Calculations on LaTeCl (space group P4/nmm, #129) with rev-vdW-DF2 yield a density of 5.94 g/cm³ and an energy above competing phases of -21 meV/atom.

With r2SCAN+rVV10, we obtain for Bi₂InTe₃Cl₃ (space group R3̄, #148) a density of 5.93 g/cm³, an energy above competing phases of 26 meV/atom and a cohesive energy of 2.90 eV/atom.

Calculations on cubic Ba₂BiTaO₆ (space group Fm3̄m, #225) with DFT (r2SCAN) yield a density of 7.93 g/cm³, an energy above competing phases of 25 meV/atom and a cohesive energy of 5.89 eV/atom.

With r2SCAN+rVV10, we obtain for KMoO₂(AsO₄) (space group C2/c, #15) a density of 3.83 g/cm³, an energy above competing phases of 50 meV/atom and a cohesive energy of 4.88 eV/atom.

With DFT (r2SCAN), we obtain for Pb2O(SO4) (space group C2/m) a density of 6.95 g/cm³ and a cohesive energy of 4.37 eV/atom. When it is measured, the density is 6.92 g/cm³ (298 K).

Calculations on Cu₂CrO₅ (space group C2/c, #15) with DFT (r2SCAN) yield a density of 4.72 g/cm³ and a cohesive energy of 4.42 eV/atom.

With r2SCAN+U, we obtain for Fe₃TiO₆ (space group P1, #1) a density of 4.87 g/cm³.

With DFT (r2SCAN), we obtain for CaTiN2 (space group P4/nmm) a density of 3.58 g/cm³, an energy above competing phases of -92 meV/atom and a cohesive energy of 5.73 eV/atom.

With DFT (r2SCAN), we obtain for MgFeGaTe4 (space group Pm) a density of 4.80 g/cm³, an energy above competing phases of 103 meV/atom and a cohesive energy of 3.00 eV/atom.

Calculations on RbVCl₃ (space group P6₃/mmc, #194) with DFT (r2SCAN) yield a density of 3.12 g/cm³, an energy above competing phases of -44 meV/atom and a cohesive energy of 3.85 eV/atom.

Calculations on AgReO₄ (space group I4̄2m, #121) with DFT (r2SCAN) yield a density of 6.42 g/cm³, an energy above competing phases of 48 meV/atom and a cohesive energy of 5.00 eV/atom. Measurements on AgReO4 (I41/a) find a density of 7.05 g/cm³ (298 K).

Calculations on Sr₂CrO₃ (space group Immm, #71) with DFT (PBE) yield a density of 5.07 g/cm³, an energy above competing phases of 31 meV/atom and a cohesive energy of 5.15 eV/atom.